Computed values

Task: estimate the r2SCAN+rVV10 shifted to the HSE06 gap result for C11H12N2O4S in P-1.
Answer: refractive index at long wavelengths 1.75, electronic permittivity 3.07, refractive index at 589 nm 1.80, birefringence at long wavelengths 0.262, birefringence at 589 nm 0.306 and Abbe number 22